{"compound": "NiMnO4H2", "space_group": "P21/c, No. 14", "method": "r2SCAN meta-GGA", "cell volume (Z = 2) [Å³]": 120.5}
{"compound": "TiNbW2C3", "space_group": "Cm", "method": "r2SCAN meta-GGA", "cell volume (Z = 2) [Å³]": 162.5}
{"compound": "CdEuGeSe4", "space_group": "Ama2, No. 40", "method": "r2SCAN+D3", "cell volume (28 atoms) [Å³]": 750.1}
{"compound": "SnAl2GaPtSc3Ge", "space_group": "Ima2, No. 46", "method": "PET-OMat-S (machine-learned potential)", "cell volume [Å³]": 682.9, "number of atoms in the cell": 36}
{"compound": "Mg3H4Se5", "space_group": "P-3m1, No. 164", "method": "PBE+D3(BJ)", "cell volume [Å³]": 215.7, "number of atoms in the cell": 12, "volume per atom [Å³]": 17.97}
{"compound": "Sr2Pt4Si3 (strontium platinum silicide)", "space_group": "I-4m2, No. 119", "method": "MACE-MPA-0 (machine-learned potential)", "cell volume [Å³]": 358.4, "number of formula units Z": 2}
{"compound": "LaRu2Si2 (lanthanum ruthenium silicide)", "space_group": "I4/mmm, No. 139", "method": "PET-OMAD-S (machine-learned potential)", "cell volume [Å³]": 173.8, "number of formula units Z": 2}
{"compound": "Sc-Co-Ga compound Sc6CoGa2", "space_group": "P-62m, No. 189", "method": "r2SCAN meta-GGA", "cell volume [Å³]": 183.3, "number of formula units Z": 1}